Computed values

## Sc2Zr2GeS8 (space group C2/m)
DFT (r2SCAN) results
volume of the unit cell: 596.2 Å³
number of formula units Z: 2

## Ag4MgTi (space group Cmmm)
hybrid DFT (HSE06) results
volume of the unit cell: 207.5 Å³
number of atoms in the cell: 12

## zinc-blende GaBi (space group F-43m)
PET-OMat-S (machine-learned potential) results
volume of the unit cell (Z = 4): 271.1 Å³
volume per atom: 33.89 Å³

## CoHfSi (space group Pnma)
PET-OMat-S (machine-learned potential) results
volume of the unit cell (Z = 4): 173.5 Å³

## ZrTa2Ru (space group P4mm)
DFT (PBEsol) results
volume of the unit cell: 69.35 Å³
number of atoms in the cell: 4

## rock-salt LuS (space group Fm-3m)
DFT (PBE) results
volume of the unit cell: 156.3 Å³
number of atoms in the cell: 8
volume per atom: 19.54 Å³

## BiNaSe2 (space group R-3m)
DFT (r2SCAN) results
volume of the unit cell (hexagonal axes, 12 atoms): 322.8 Å³

## Al3Ni5 (space group Cmmm)
DFT (PBEsol) results
volume of the unit cell (Z = 2): 181.1 Å³